Computed values

r²SCAN+rVV10 gives CuPS3 (space group R-3) a copper 3d density of states at the Fermi energy per eV per copper atom of 0.62, a phosphorus 3p density of states at the Fermi energy per eV per phosphorus atom of 0.032 and a sulfur 3p density of states at the Fermi energy per eV per sulfur atom of 0.35.
r2SCAN gives ZnPdYb (space group Pnma) an ytterbium 5d density of states at the Fermi energy per eV per ytterbium atom of 0.50, an ytterbium 4f density of states at the Fermi energy per eV per ytterbium atom of 0.89, a palladium 4d density of states at the Fermi energy per eV per palladium atom of 0.13 and a zinc 3d density of states at the Fermi energy per eV per zinc atom of 0.006.
r2SCAN predicts that SnAlMg6 (space group Amm2) has an aluminum 3p density of states at the Fermi energy per eV per aluminum atom of 0.41, a tin 5s density of states at the Fermi energy per eV per tin atom of 0.036 and a tin 5p density of states at the Fermi energy per eV per tin atom of 0.41.
r2SCAN gives HgCsF5 (space group Imma) a mercury 5d density of states at the Fermi energy per eV per mercury atom of 0.84 and a fluorine 2p density of states at the Fermi energy per eV per fluorine atom of 0.40.
r2SCAN gives Zn6La5Sr (space group Cmmm) a strontium 4d density of states at the Fermi energy per eV per strontium atom of 0.72, a lanthanum 5d density of states at the Fermi energy per eV per lanthanum atom of 1.44, a lanthanum 4f density of states at the Fermi energy per eV per lanthanum atom of 0.14 and a zinc 3d density of states at the Fermi energy per eV per zinc atom of 0.017.
r2SCAN gives ordered Mg0.2Zn0.8Ag (space group P4/mmm) a silver 4d density of states at the Fermi energy per eV per silver atom of 0.032 and a zinc 3d density of states at the Fermi energy per eV per zinc atom of 0.004.
r2SCAN predicts that CrMgON (space group P4/mmm) has a chromium 3d density of states at the Fermi energy per eV per chromium atom of 0.38, an oxygen 2p density of states at the Fermi energy per eV per oxygen atom of 0.043 and a nitrogen 2p density of states at the Fermi energy per eV per nitrogen atom of 0.37.
r2SCAN predicts that ZnNiCo2 (space group P4mm) has a cobalt 3d density of states at the Fermi energy per eV per cobalt atom of 0.73, a nickel 3d density of states at the Fermi energy per eV per nickel atom of 0.54 and a zinc 3d density of states at the Fermi energy per eV per zinc atom of 0.012.